Crystal	Space group	Case	Method	Remark	Result
GaN/amorphous Si0.8Sr0.2O1.8 interface	-	-	dielectric-dependent PBE0	a learned potential made the glass	calculated electronic band gap of the insulating layer 8.194 eV
CaZnZr2N4	Cmcm	-	r2SCAN	-	C11 398 GPa; C12 68.4 GPa; C13 73.7 GPa; C22 331 GPa; C23 84.9 GPa; C33 303 GPa
Ca2BiF	P2_1/c	Ca-site vacancy (V_Ca), site 4e at 0.04 0.24 0.38	r²SCAN+rVV10 with HSE06 band edges	further charges may be stable	zero-phonon line (ZPL) for electron capture at q = -1 1.23 eV; Franck–Condon shift for electron capture at charge -1 0.47 eV; mean phonon energy ħω for electron capture at q = -1 23 meV; lower bound on the Huang–Rhys factor S for electron capture in charge state -1 20.5; classical NMP barrier (e⁻ capture, initial charge state -1) 0.32 eV; peak photon energy emitted if electron capture by the -1 charge state is radiative 0.77 eV
InAl3As4	P-43m	H in an interstitial position (H_i), in the growth that favours it most	r²SCAN with HSE06 band edges	-	formation energy in the +1 charge state with the Fermi level at the valence band maximum 1.12 eV; formation energy in the -1 charge state with the Fermi level at the valence band maximum 3.06 eV
rock-salt ZrN	Fm-3m	-1.6% biaxial strain in the (111) plane	LAK	doubtful	strain-induced change in total energy 8.642 meV/atom
Y6P3TeSe2	C2/m	-	HSE06	without LO-TO splitting	top zone-centre optical mode 332 1/cm
Ba5Re3O15Cl	P63cm	-	r2SCAN	-	E_hull 0.0 meV/atom; cohesive energy (E_coh) 5.79 eV/atom; theoretical density 6.21 g/cm^3; formation energy per atom including spin-orbit coupling -2.581 eV/atom
NaSbTe2	R-3m	-	r²SCAN+rVV10	-	centre of gravity of the occupied Te 5p states with respect to the top of the valence band -2.10 eV
VIrSi	F-43m	-	r2SCAN	-	electron density-of-states effective mass 0.87 m₀; Nc at 300 K 2e+19 cm⁻³; energy difference between the first and second conduction bands 1.30 eV; hole effective mass 0.89 m₀; hole density-of-states effective mass 4.3 m₀; NV (300 K) 2.3e+20 cm⁻³
HgZn2S3	Fdd2	S-on-Zn antisite (S_Zn), site 8a at 0 0 1.0	r²SCAN with HSE06 band edges	-	trap level Et − Ev (-2/-1) 1.63 eV; trap depth Ec − Et (-2/-1) 0.48 eV
Rb2Al2BiAsH2	Pc	2 + 2 superlattice	TASK	doubtful	harmonic average of the effective mass of holes over crystal directions 0.309 m₀
Ra2Cu(OH)6	P2_1/c	-	r²SCAN shifted to the HSE06 gap	-	photon energy at which the direct absorption coefficient reaches 1 μm⁻¹ 4.85 eV; calculated absorption threshold measured from the band-gap energy 0.68 eV; photon energy at which the direct absorption coefficient reaches 10 μm⁻¹ 5.86 eV; 589 nm absorption coefficient due to k-conserving transitions 0.00 per μm; limiting efficiency of a 0.5-micrometre-thick solar cell based on the direct absorption spectrum 0.0 %
Cu2CrS4	I-42m	-	r²SCAN + SOC	The undoped crystal's own electrons and holes change the coefficient by 10 μV/K or more up to 10¹⁹ per cm³ at 600 K and up to 10²⁰ at 900 K, and the second set's often at heavier doping and lower temperature too. Those values hang on the gap, and on giving electrons and holes the same relaxation time. r2SCAN usually makes a gap too narrow. HSE06 gives these bands a gap of 1.15 eV	intrinsic electrical conductivity divided by the relaxation time at 300 K 0.0021 ×10¹⁸ per Ω m s; intrinsic electrical conductivity divided by the relaxation time at 600 K 0.26 ×10¹⁸ per Ω m s; intrinsic electrical conductivity divided by the relaxation time at 900 K 1.7 ×10¹⁸ per Ω m s
Te2SeO7	Pmn2_1	substitutional Sc impurity at the Te site (Sc_Te)	r²SCAN+rVV10, against HSE06's band edges	-	donor depth below Ec 3.50 eV; acceptor level position above Ev 1.05 eV; min(ET − EV, EC − ET) for the deepest defect level 1.05 eV; defect PL peak position 2.64 eV; classical capture barrier height in the configuration coordinate diagram 1.60 eV
BaPtTaO6	P312	-	r2SCAN	-	B0 94 GPa
NaNbS2	P-6m2	-	PBEsol+DMFT	-	maximum long-time d-shell magnetic moment in the paramagnetic phase 0.000 μB; highest instantaneous on-site magnetic moment of the d electrons 1.658 μB